Simulation summary

With HSE06 + SOC, we obtain for mobile holes (h⁺) in tetragonal MgCdSe2 [P-4m2] a (PF/τ)_max (300 K) of 8.5 ×10¹⁰ W/(m K² s), a (PF/τ)_max (600 K) of 29 ×10¹⁰ W/(m K² s) and a (PF/τ)_max (900 K) of 55 ×10¹⁰ W/(m K² s).

Calculations on orthorhombic ZnBeO2 [Pna2_1] (carriers: electrons) with a thermal average over PBEsol's bands (fitted to HSE06's) yield an electron conductivity effective mass (HSE06) of 0.404 m_e.

With DFT (r2SCAN), we obtain for tetragonal Ba4SbP [P4/mmm] (on the lattice of Ba4AsP) an out-of-plane (c-axis) ρλ product of 41.24 10⁻¹⁶ Ω m².

Calculations on rhombohedral V3Mo3Ni2 [R32] with DFT (PBEsol) yield a V/N of 13.2 Å3/atom.